First-principles data

| Formula | Symmetry | Case | Functional | Remark | Result |
|---|---|---|---|---|---|
| beta-GeS2 | P21/c | Ga on Ge's site, site 4e at 0.17 0.69 0.78 | r²SCAN+rVV10 with HSE06 band edges | - | emission linewidth at 300 K for electron capture by the 0 charge state 0.42 eV |
| GaCaTlO4 | Cmcm, orthorhombic | - | r²SCAN shifted to the HSE06 gap | - | refractive index extrapolated to infinite wavelength 2.03; high-frequency dielectric constant 4.11; n at 589 nm 2.17; long-wavelength birefringence 0.220; birefringence at 589 nm 0.232; photon energy at which the direct absorption coefficient reaches 1 μm⁻¹ 2.34 eV |
| zincblende GeSi | - | tungsten on the germanium site, in the growth regime where the defect forms most readily | r²SCAN with HSE06 band edges | further charges may be stable | defect formation energy of the 0 charge state for EF at the valence band edge 4.40 eV; defect formation energy of the -1 charge state for EF at the valence band edge 5.16 eV; defect formation energy of the -2 charge state for EF at the valence band edge 6.21 eV |
| C7H5CuN5O3 | P-1, triclinic | - | r²SCAN+rVV10 | - | elastic stiffness constant C44 10.5 GPa; elastic stiffness constant C55 14.1 GPa; elastic stiffness constant C66 17.1 GPa; elastic stiffness constant C14 -4.7 GPa; elastic stiffness constant C15 -12.8 GPa; elastic stiffness constant C16 2.2 GPa |